r²SCAN+rVV10 predicts that wurtzite aluminium antimonide has a unit cell volume (Z = 2) of 116.7 Å³.
r2SCAN gives SrY₃HfN₅ [#71] a conventional cell volume (160 atoms) of 2323 Å³.
PBEsol predicts that LaRh₂B₂ [#139] has a unit cell volume (Z = 2) of 148.6 Å³.
r2SCAN gives LaCu₃ [#62] a cell volume of 280.6 Å³ and a number of atoms in the cell of 16.
PET-OMat-S (machine-learned potential) gives Mn₂FeZn [#216] a cell volume (16 atoms) of 186.5 Å³ and a volume per atom of 11.66 Å³.
MACE-MPA-0 (machine-learned potential) gives HfSnGeSiO₈ [#44] a conventional cell volume of 257.4 Å³ and a number of atoms in the cell of 24.
r²SCAN+rVV10 predicts that BiInWSe₅ [#147] has a unit cell volume of 1630 Å³, a number of formula units Z of 8 and a volume per atom of 25.47 Å³.
r²SCAN0 predicts that triclinic CuWO4 [P-1] has a volume of the unit cell of 131.5 Å³ and a number of formula units Z of 2.
r²SCAN+rVV10 gives SnGeSiS₆ [#2] a conventional cell volume (Z = 2) of 430.7 Å³ and a volume per atom of 23.93 Å³.
r²SCAN+rVV10 predicts that Ag₁₆Cd₇PdGe₈Te₈Se₂₄ [#8] has a cell volume V of 3448 Å³ and a number of atoms in the cell of 128.
PBE predicts that GeSnO4 [Cmmm] has a unit cell volume (12 atoms) of 133.9 Å³ and a volume per atom of 11.16 Å³.
PET-OMat-S (machine-learned potential) gives Rb₂MgThSe₄ [#10] a cell volume V of 250.4 Å³ and a number of atoms in the cell of 8.
r2SCAN gives CaYZn₄ [#71] a unit-cell volume (Z = 2) of 246.4 Å³.
PBEsol gives Ni₆SnTe₂ [#107] a volume of the unit cell of 266.1 Å³ and a number of formula units Z of 2.
r2SCAN gives ScHfCo₂Si₂ [#31] a cell volume of 173.8 Å³, a number of atoms in the cell of 12 and a volume per atom of 14.48 Å³.
PBE predicts that InGaSe₃ [#167] has a unit cell volume (hexagonal axes) of 737.4 Å³, a number of formula units Z of 6 and a volume per atom of 24.58 Å³.
r²SCAN+U+rVV10 gives Cu₃PO₄ (cuprous phosphate) [#31] a cell volume of 174.1 Å³, a number of formula units Z of 2 and a volume per atom of 10.88 Å³.
SevenNet-0 (machine-learned potential) predicts that Sc₂AlGaSiO₈ [#8] has a unit-cell volume of 278.2 Å³ and a number of atoms in the cell of 26.
r2SCAN gives Mg₅AgGa₂ [#140] a unit cell volume of 633.6 Å³ and a number of formula units Z of 4.
r2SCAN predicts that BaS (barium monosulfide) [#216] has a unit cell volume of 348.0 Å³ and a number of atoms in the cell of 8.
PET-MAD-S 1.6 (machine-learned potential) gives Cu₂CdGeS₄ (copper cadmium germanium sulfide) [#42] a cell volume of 632.9 Å³, a number of atoms in the cell of 32 and a volume per atom of 19.78 Å³.
r²SCAN+rVV10 gives Zr8Si9Te8 [P-4m2] a conventional cell volume (Z = 1) of 586.0 Å³ and a volume per atom of 23.44 Å³.
PBEsol gives LaPd3Be [Pm-3m] a volume of the unit cell of 85.10 Å³ and a number of atoms in the cell of 5.
PBEsol gives In4AlGaAs2Sb4 [Cm] a cell volume V of 728.8 Å³, a number of atoms in the cell of 24 and a volume per atom of 30.37 Å³.